Calculated properties

* R-3m Y2C(0001) on P-4m2 InGaSb2(112) [zincblende (110)]: r2SCAN+rVV10 shortest interfacial contact distance 2.88 Å, interface dipole potential step ΔV -0.310 eV
* Pnma NiGe(011) on I4/mmm Bi2O2Se(112): r2SCAN+rVV10 shortest interfacial contact distance 1.85 Å
* film of YAg(110) (Pm-3m) on SiO2(110) (I-42d): r2SCAN+rVV10 shortest interfacial contact distance 2.12 Å
* film of NiAs(10-10) (P6_3/mmc) on InI(010) (Cmcm): r2SCAN+rVV10 shortest interfacial contact distance 2.88 Å, interface dipole potential step ΔV 0.637 eV